Task: estimate the DFT (PBEsol) result for NiCu2Al3 (space group P4/mmm).
Answer: unit cell volume (Z = 1) 74.80 Å³

Q: What does r2SCAN meta-GGA give for BaAl$_2$TiO$_6$ (space group P4/mmm, No. 123)?
A: The unit cell volume (Z = 1) is 102.7 Å³ and the volume per atom is 10.27 Å³.